First-principles data

| compound | symmetry | theory | electronic heat capacity coefficient γ [mJ/(mol K²)] |
|---|---|---|---|
| MnRuP4 | P2/m | PBEsol+DMFT | 25.398 |